DFT results

Within r2SCAN meta-GGA, Mg2Au4GaSn (R-3m, rhombohedral) is found to have a N_5d(E_F) of Au in states/(eV·Au atom) of 0.060, a N_4s(E_F) of Ga in states/(eV·Ga atom) of 0.17, a N_4p(E_F) of Ga in states/(eV·Ga atom) of 0.32, a N_5s(E_F) of Sn in states/(eV·Sn atom) of 0.069 and a N_5p(E_F) of Sn in states/(eV·Sn atom) of 0.39.